Computed values

AlPt2SrTi (I-4m2)
functional: r²SCAN
elastic tensor component C11: 128 GPa
elastic tensor component C12: 91.0 GPa
elastic tensor component C13: 90.4 GPa
elastic tensor component C33: 150 GPa
elastic tensor component C44: 37.3 GPa
elastic tensor component C66: 41.1 GPa

Rh3Ti (P6_3/mmc)
functional: PBEsol
phonon-limited in-plane resistivity ρab at room temperature: 22.40 uOhm cm
phonon resistivity ρph parallel to c at room temperature: 15.14 uOhm cm
λep: 0.493
electron mean free path (EMFP) at room temperature: 5.660 nm

AgF8Ta (Cmmm)
functional: r²SCAN+rVV10
magnetic moment: 0.00 μB/atom

CaZn4 (Cmcm)
functional: r²SCAN
real part ε1 of the complex permittivity for 633 nm light: -18
ε2 at 633 nm: 15

Fe6GeV (P4/mmm)
functional: r²SCAN+SOC
mL(V) with spins along the c direction: -0.023 μ_B
m_orb(V) for M ∥ a: -0.026 μ_B

F6NiSn (R-3), -3% axial strain along [0001] at fixed cross-section
functional: MACE-MPA-0 (machine-learned potential)
energy difference ΔE with respect to the unstrained lattice: 3.359 meV/atom
σ_uniaxial (tensile > 0): -2.453 GPa

R-3m PtCoO2(0001) on Ama2 Sr2GeSe4(010)
functional: r²SCAN+rVV10 with HSE06 band edges
remark: this method failed a lab check: a barrier's change between two metals on one substrate
barrier height ΦBn: 0.201 eV
barrier height ΦBp: 2.43 eV

C14H9ClN4O2 (P2_1)
functional: r²SCAN+rVV10
electron effective mass: 20.00 m_0

AgGa4Zn (P2/c)
functional: r²SCAN
ratio of absorption cross-section to particle volume for a small sphere suspended in water at wavelengths of 400 to 700 nm: 5.6 μm²/μm³
ratio of absorption cross-section to particle volume for a small sphere suspended in water at wavelengths of 700 to 1350 nm: 1.7 μm²/μm³

Tl2Te (C2/c)
functional: HSE06+D3
E_form: -0.30 eV atom⁻¹
observed: formation enthalpy = -19.2 kcal/mol (298 K)

perovskite YScO3(001)/tetragonal ZnGeAs2(110) heterojunction
functional: r²SCAN+rVV10 with HSE06 band edges
ΔEv (YScO3 relative to ZnGeAs2): -2.60 eV
ΔEc (YScO3 relative to ZnGeAs2): 2.69 eV

Ba2Ir3NiO12 (C2/m)
functional: r²SCAN+U
Ba-5d N(EF) per eV per Ba atom: 0.087
Ni-3d N(EF) per eV per Ni atom: 0.17
Ir-5d N(EF) per eV per Ir atom: 1.18
O-2p N(EF) per eV per O atom: 0.35

AlGeSrZn2 (I4mm)
functional: r²SCAN
worst-axis resistivity scaling figure of merit ρ0 × λ: 36.6 ×10⁻¹⁶ Ω m²

Nb5Sn2Ti (P-4m2)
functional: r²SCAN
largest spin magnetic moment in an atom-centered sphere: 0.37 μ_B

Y4RhIr2 (R-3m)
functional: r²SCAN
DOS(EF) (with SOC): 0.44 per eV per atom
cohesive energy including spin-orbit coupling: 5.76 eV atom⁻¹

Ta4Ti2W (P-1)
functional: r²SCAN
CIE L*: 76
CIELAB red-green coordinate a*: 4
yellowness (b*): 2
CIELAB chroma C*: 4